We ran BEEF-vdW, on RPBE's structures on the (111) surface of beta-ZrSi [Cmcm] and found that its ΔE_ads of O* (DFT, BEEF-vdW) is -1.68 eV.